Computed values

Crystal & Symmetry & lab value & Functional & E$_{form}$ [eV per atom] \\
\hline
ZrVRu2 & P4/mmm & - & SCAN+rVV10 & -0.47 \\
PtAg$_{4}$Au$_{7}$ & #2 & - & r2SCAN meta-GGA & -0.05 \\
Rb$_{5}$AsS$_{4}$Cl$_{2}$ & #38 & - & r²SCAN+rVV10 & -1.41 \\
Na$_{2}$P$_{2}$S$_{6}$ & #11 & - & r2SCAN meta-GGA & -0.70 \\
Fe$_{3}$Ni & #223 & - & r2SCAN meta-GGA & -0.03 \\
chalcopyrite cadmium silicon phosphide & - & formation enthalpy -108.8 kJ/mol & MS-B86bl & -0.20 \\
MgSc$_{3}$Ru$_{2}$ & #123 & - & vdW-DF-cx & -0.48 \\
FrRbO$_{2}$ & #15 & - & r²SCAN+rVV10 & -1.13 \\